Computed values

crystal, theory, separation work [J m⁻²], shortest film–substrate distance [angstrom], interface dipole Δ [eV]
BaF2(110) on t-HfO2(100), r2SCAN+rVV10, 1.03, 2.06, -0.902